Simulation summary

## NaN₃(112̄0) [R3̄m]/CuGaS₂(101) [I4̄2d] stack, lattice match 2
r²SCAN+rVV10 results
work of separation: 0.555 J/m²
shortest distance across: 2.00 Å
interface dipole: -1.28 eV

## P63/m PrBr3(10-10) on P2/c GdTaO4(010)
r²SCAN+rVV10 results
work of separation: 0.365 J/m²
shortest distance across: 2.44 Å
interface dipole: 0.353 eV

## F-43m CuCl(110) on I-42d CuGaSe2(110)
r²SCAN+rVV10 results
work of separation: 0.69 J/m²
shortest distance across: 2.31 Å
interface dipole: -0.08 eV

## NbRuSb(110) [F4̄3m]/CdSiAs₂(101) [I4̄2d] stack
r²SCAN+rVV10 results
work of separation: 1.49 J/m²
shortest distance across: 2.47 Å
interface dipole: -0.251 eV

## Sn(101) [I4₁/amd]/ZrTe₂(0001) [P3̄m1] stack
r²SCAN+rVV10 results
work of separation: 0.477 J/m²
shortest distance across: 3.17 Å
contact potential: -0.887 eV

## R-3m MgCN2(01-12) on I-42d CuBSe2(103)
r²SCAN+rVV10 results
work of separation: 0.448 J/m²
shortest distance across: 2.00 Å
interface dipole: -0.938 eV

## film of Cu(111) on Re-terminated rhenium diboride-type ReB₂(0001)
r²SCAN+rVV10 results
work of separation: 4.03 J/m²
work of adhesion (at most twice the metal's surface energy): 3.71 J/m²
contact angle: 0 degrees
spacing: 2.21 Å

## Ga₂O₃(011̄2) [R3̄c]/CuBS₂(101) [I4̄2d] stack
r²SCAN+rVV10 results
work of separation: 0.94 J/m²
shortest distance across: 1.36 Å
interface dipole: -0.47 eV

## Cmcm YGe(111) on P63/mmc TaS2(0001)
r²SCAN+rVV10 results
work of separation: 1.61 J/m²
shortest distance across: 2.34 Å
contact potential: -2.37 eV

## C2/m As2Te3(001) on F-43m AlP(100)
r²SCAN+rVV10 results
work of separation: 1.12 J/m²
shortest distance across: 2.37 Å
interface dipole: -0.18 eV

## Pnma GeSe(100) on P-3c1 Mg4Ta2O9(0001)
r²SCAN+rVV10 results
work of separation: 0.57 J/m²
shortest distance across: 2.79 Å
interface dipole: 0.20 eV

## AlSb(111)B [F4̄3m]/Bi₂Te₃(0001) [R3̄m] stack
r²SCAN+rVV10 results
work of separation: 0.35 J/m²
shortest distance across: 2.70 Å

## Bi₂O₂Se(101) [I4/mmm]/Bi₂Te₃(0001) [R3̄m] stack
r²SCAN+rVV10 results
work of separation: 0.316 J/m²
shortest distance across: 3.31 Å

## CdO(100) [Fm3̄m]/AlP(100) [F4̄3m] stack
r²SCAN+rVV10 results
work of separation: 2.11 J/m²
shortest distance across: 1.75 Å
interface dipole: -1.30 eV

## ZrH₂(112) [I4/mmm]/Ca₂Al₂O₅(110) [Ima2] stack
r²SCAN+rVV10 results
remark: this method failed a lab check: work of separation
work of separation: 1.83 J/m²

## Ba₃In₂O₆(001) [I4/mmm]/PbS(100) [Fm3̄m] stack
r²SCAN+rVV10 results
work of separation: 1.01 J/m²
shortest distance across: 2.57 Å
interface dipole: -1.72 eV